Simulation summary

When NaWSi2 (space group Cmcm) is calculated with r2SCAN (remark: the magnetic order is undecided), the total magnetic moment is 0.09 μB per formula unit.
When Na2FeO4 (space group Cmcm) is calculated with HSE06 (remark: other calculations of this phase find no net moment), the total magnetic moment is 2.00 μB per formula unit.
We ran PBE+D3(BJ) on VPtSSe3 (space group P3m1) (remark: another spin order may be lower) and found that its total magnetic moment is 1.25 μB per formula unit.
When TiBrCl (space group P4/nmm) is calculated with TPSS (remark: another spin order may be lower), the total magnetic moment is 2.00 μB per formula unit.
When Rb2NaPdF6 (space group I4/mmm) is calculated with r2SCAN, the total magnetic moment is 0.00 μB per formula unit.
When Mo4AlS8 (space group I-4m2) is calculated with HISS (remark: another spin order may be lower), the total magnetic moment is 1.00 μB per formula unit.
When SrMgSn2O6 (space group R3) is calculated with r2SCAN, the total magnetic moment is 0.00 μB per formula unit.
When Fe5GaB2 (space group I4/mcm) is calculated with r2SCAN, the total magnetic moment is 11.87 μB per formula unit.
We ran rev-vdW-DF2 on CaHfS3 (space group Cmcm) and found that its total magnetic moment is 0.00 μB per formula unit.
We ran r2SCAN on BaSc4Ru3Sb (space group P4/nmm) and found that its total magnetic moment is 0.00 μB per formula unit.
We ran r2SCAN on RbNa2BaH5 (space group P4/mmm) and found that its total magnetic moment is 0.00 μB per formula unit.
When Ba5(BO3)3Br (space group P63) is calculated with r²SCAN+rVV10, the total magnetic moment is 0.00 μB per formula unit.
When NiWO4 (space group P2/c) is calculated with r²SCAN+U, the total magnetic moment is 0.00 μB per formula unit.
We ran r2SCAN on CoPd5Pb2Bi2Se4 (space group P2/m) and found that its total magnetic moment is 0.00 μB per formula unit.
We ran MS2 on CrFe2Co2Ni7 (space group P-4m2) (remark: another spin order may be lower) and found that its total magnetic moment is 14.78 μB per formula unit.
We ran r2SCAN on SrVF6 (space group R-3m) (remark: another spin order may be lower) and found that its total magnetic moment is 1.00 μB per formula unit.
We ran r2SCAN on FePd4 (space group I4/m) and found that its total magnetic moment is 4.58 μB per formula unit.
When MgCoNi (space group P3m1) is calculated with r2SCAN, the total magnetic moment is 2.0 μB per formula unit.
When MgCo2O3 (space group P-3m1) is calculated with r²SCAN+U, the total magnetic moment is 0.00 μB per formula unit.
We ran r²SCAN+D4 on PtI2 (space group Pnma) and found that its total magnetic moment is 0.00 μB per formula unit.
We ran r2SCAN on orthorhombic LuFeO3 (remark: in its own antiferromagnetic order) and found that its total magnetic moment is 0.00 μB per formula unit.
When LaCeTiAlO6 (space group R3) is calculated with PBEsol (remark: another spin order may be lower), the total magnetic moment is 2.0 μB per formula unit.
When TlCuAu2S2 (space group P-31m) is calculated with HSE06, the total magnetic moment is 0.00 μB per formula unit.
When NaLiBe2F6 (space group C2/c) is calculated with r²SCAN+rVV10, the total magnetic moment is 0.00 μB per formula unit.